Simulation summary

| crystal | space group | functional | result |
|---|---|---|---|
| C₂₀H₂₈CoN₄O₁₂ | P-1 | r²SCAN+rVV10 | density of states effective mass for electrons 6.4 m0; N_C (300 K) 4.1e+20 per cm³; spacing of the two lowest conduction bands in the spin channel of the CBM 0.14 eV; energy separation to the opposite-spin conduction band minimum 0.17 eV; valence-band density-of-states effective mass 14 m0; valence-band effective DOS at 300 K 1.3e+21 per cm³ |
| Ba₂BiNbO₆ | C2/m | DFT (r2SCAN) | energy above the hull (EAH) 22 meV/atom; atomisation energy per atom 5.68 eV per atom; mass per unit volume 7.08 g/cc; formation energy E_f calculated with spin–orbit coupling (SOC) -2.644 eV per atom |